At the optB88-vdW level, tetragonal AuPd4 (space group I4/mmm) shows a unit cell volume (Z = 2) of 159.0 Å³ and a volume per atom of 15.90 Å³.
According to r2SCAN, tetragonal Ba2Sr2Zn (space group I4/mmm) has a unit cell volume of 488.7 Å³ and a number of formula units Z of 2.
According to r2SCANh, monoclinic Ga4GeTe4 (space group Cc) has a unit cell volume of 1056 Å³ and a number of atoms in the cell of 36.
At the SOGGA11 level, orthorhombic In3GaP3Sb (space group Amm2) shows a unit cell volume (16 atoms) of 430.5 Å³ and a volume per atom of 26.91 Å³.
According to MACE-MPA-0 (machine-learned potential), tetragonal Al4Ge (space group I4/m) has a unit cell volume of 167.8 Å³ and a number of atoms in the cell of 10.
At the LDA level, 1T-TiSe2 shows a unit cell volume (3 atoms) of 59.20 Å³.
According to r2SCAN0, orthorhombic ordered Zn0.5Cd0.5Se (space group Cmmm) has a unit cell volume (16 atoms) of 428.9 Å³.
According to r2SCAN, monoclinic PtCu2Ga2 (space group C2/m) has a unit cell volume (Z = 2) of 135.2 Å³ and a volume per atom of 13.52 Å³.